DFT results

Ti2Te in I4/mmm | DFT (r2SCAN) | Ti 3d electron count per atom (filled states) 3.1 | normalized first moment of the occupied Ti 3d projected density of states about E<sub>F</sub> -1.64 eV | Te 5s electron count per atom (filled states) 1.7 | normalized first moment of the occupied Te 5s projected density of states about E<sub>F</sub> -13.22 eV | Te 5p electron count per atom (filled states) 4.3 | normalized first moment of the occupied Te 5p projected density of states about E<sub>F</sub> -5.18 eV
Pd<sub>3</sub>Au<sub>3</sub>In in No. 166 | DFT (r2SCAN) | Pd 4d electron count per atom (filled states) 9.4 | normalized first moment of the occupied Pd 4d projected density of states about E<sub>F</sub> -2.60 eV | Au 5d electron count per atom (filled states) 9.7 | normalized first moment of the occupied Au 5d projected density of states about E<sub>F</sub> -3.81 eV | In 5s electron count per atom (filled states) 1.3 | normalized first moment of the occupied In 5s projected density of states about E<sub>F</sub> -5.68 eV
ScAu<sub>6</sub>Si<sub>2</sub> in No. 123 | DFT (r2SCAN) | Sc 3d electron count per atom (filled states) 1.8 | normalized first moment of the occupied Sc 3d projected density of states about E<sub>F</sub> -2.29 eV | Au 5d electron count per atom (filled states) 9.7 | normalized first moment of the occupied Au 5d projected density of states about E<sub>F</sub> -4.95 eV | Si 3p electron count per atom (filled states) 3.2 | normalized first moment of the occupied Si 3p projected density of states about E<sub>F</sub> -4.73 eV
BaCoIrAs<sub>2</sub> in No. 119 | DFT (r2SCAN) | As 4s electron count per atom (filled states) 1.7 | normalized first moment of the occupied As 4s projected density of states about E<sub>F</sub> -11.93 eV | As 4p electron count per atom (filled states) 3.9 | normalized first moment of the occupied As 4p projected density of states about E<sub>F</sub> -4.24 eV